| formula | symmetry | functional | result |
|---|---|---|---|
| Ca2PbSnTe4 | No. 166 | r²SCAN | G-modulus 25 GPa; modulus of elasticity 62 GPa |
| NbV5Ir2 | No. 115 | r²SCAN | G-modulus 126 GPa; modulus of elasticity 324 GPa; Poisson's ratio 0.28; mass per unit volume 10.8 g/cm^3; modulus of hydrostatic compression 250 GPa; Ranganathan–Ostoja-Starzewski anisotropy index 0.27 |
| Sc6Sb5Se | No. 12 | r²SCAN | G-modulus 44 GPa; modulus of elasticity 110 GPa |
| Mg2Ni2Al2O9 | No. 165 | r²SCAN | G-modulus 122 GPa; modulus of elasticity 308 GPa |
| L12 YPt3 | Pm-3m | r²SCAN | G-modulus 76 GPa; modulus of elasticity 200 GPa |
| MgAg3Zn2 | Cmmm | r²SCAN | G-modulus 31.0 GPa; modulus of elasticity 83.6 GPa; Poisson's ratio 0.35; mass per unit volume 8.16 g/cm^3; modulus of hydrostatic compression 91.8 GPa; Ranganathan–Ostoja-Starzewski anisotropy index 4.9 |
| WCuAl2 | Cmmm | r²SCAN | G-modulus 72.1 GPa; modulus of elasticity 189 GPa; Poisson's ratio 0.31; mass per unit volume 8.71 g/cm^3; modulus of hydrostatic compression 168 GPa; Ranganathan–Ostoja-Starzewski anisotropy index 2.8 |
| Cu6WSiS8 | P63mc | r²SCAN | G-modulus 28.5 GPa; modulus of elasticity 75.0 GPa; Poisson's ratio 0.32; mass per unit volume 4.77 g/cm^3; modulus of hydrostatic compression 67.9 GPa; Ranganathan–Ostoja-Starzewski anisotropy index 0.10 |
| cubic BaPtAs | - | r2SCAN+rVV10 | G-modulus 24.9 GPa; modulus of elasticity 67.7 GPa; Poisson's ratio 0.36; mass per unit volume 8.88 g/cm^3; modulus of hydrostatic compression 80.7 GPa; Ranganathan–Ostoja-Starzewski anisotropy index 0.61 |
| GdRu2Ge2 | No. 139 | r²SCAN | G-modulus 67.2 GPa; modulus of elasticity 174 GPa; Poisson's ratio 0.30; mass per unit volume 9.41 g/cm^3; modulus of hydrostatic compression 143 GPa; Ranganathan–Ostoja-Starzewski anisotropy index 0.15 |
| ZnIn4P4S | No. 160 | r2SCAN+rVV10 | G-modulus 33 GPa; modulus of elasticity 85 GPa |
| kappa-phase Hf9W4Fe | - | r²SCAN | G-modulus 55.4 GPa; modulus of elasticity 147 GPa; Poisson's ratio 0.33; mass per unit volume 14.5 g/cm^3; modulus of hydrostatic compression 145 GPa; Ranganathan–Ostoja-Starzewski anisotropy index 0.01 |
| MnNi4Ge | No. 12 | r²SCAN | G-modulus 73.5 GPa; modulus of elasticity 195 GPa; Poisson's ratio 0.33; mass per unit volume 8.83 g/cm^3; modulus of hydrostatic compression 187 GPa; Ranganathan–Ostoja-Starzewski anisotropy index 1.3 |
| Ag5S | Cmmm | r²SCAN | G-modulus 21.0 GPa; modulus of elasticity 58.7 GPa; Poisson's ratio 0.40; mass per unit volume 9.08 g/cm^3; modulus of hydrostatic compression 94.8 GPa; Ranganathan–Ostoja-Starzewski anisotropy index 0.80 |
| Th2C3 (dithorium tricarbide) | No. 220 | r²SCAN | G-modulus 86.6 GPa; modulus of elasticity 218 GPa; Poisson's ratio 0.26; mass per unit volume 10.6 g/cm^3; modulus of hydrostatic compression 151 GPa; Ranganathan–Ostoja-Starzewski anisotropy index 0.03 |
| BaGa4Te7 | No. 31 | r2SCAN+rVV10 | G-modulus 12 GPa; modulus of elasticity 31 GPa |